1. YCuTe2 (P3m1), I_Te defect, 1b site at fractional coordinates 1/3, 2/3, 0.75, optimal growth conditions for forming this defect: r²SCAN+rVV10 with HSE06 band edges formation energy with the Fermi level at midgap 1.02 eV
2. ZrCuSiAs (P4/nmm), positive charge carriers (holes): r²SCAN with spin–orbit coupling (remark: The undoped crystal's own electrons and holes change the coefficient by 10 μV/K or more up to 10²¹ per cm³ at 300 K, up to 10²¹ at 600 K and up to 10²¹ at 900 K, and the second set's often at heavier doping and lower temperature too. Those values, of which some even have their sign reversed, hang on the overlap, and on giving electrons and holes the same relaxation time. r2SCAN can close a real gap. HSE06 gives these bands no gap) absolute Seebeck coefficient S(T = 600 K) at doping level N = 1e+18 cm⁻³ -14 μV K⁻¹, absolute Seebeck coefficient S(T = 600 K) at doping level N = 1e+20 cm⁻³ -15 μV K⁻¹, absolute Seebeck coefficient S(T = 600 K) at doping level N = 1e+21 cm⁻³ -18 μV K⁻¹
3. Y8SiBi5 (I-4): r²SCAN+rVV10 Si magnetic moment -0.08 μB
4. C9H4OF4 (P1): HSE calculated bandgap 4.4 eV
5. La3ThSi8 (P-4m2): Eliashberg theory (on r²SCAN's linear response, with PBEsol's spin-orbit correction) Sommerfeld coefficient γ (r2SCAN, SOC-corrected where applicable) 22.67 mJ/(mol K²), r2SCAN superconducting critical temperature from the anisotropic Eliashberg equations with any spin–orbit coupling (SOC) correction applied 3.2 K, EPC constant λ 0.61, superconducting critical temperature Tc from the isotropic Eliashberg equations 3.1 K, relative spread of the superconducting gap over the Fermi surface (r2SCAN, with any SOC correction) 23 %, clean-limit λL (r2SCAN, SOC-corrected where applicable) 52 nm
6. GdAsSO2 (Cm): SevenNet-l3i5 (machine-learned potential) formation energy -1.8 eV atom⁻¹
7. TaFeRh2 (P4/mmm): r²SCAN CIE 1976 lightness 82, a* value -1, yellowness (b*) -1, chroma in the CIE L*a*b* colour space 2
8. ZrBr2I2 (P-1), Ta substituting for Zr, 1 in 6: HSE06+D3(BJ) (remark: doubtful) calculated widest band gap in the vicinity of the Fermi level 1.478 eV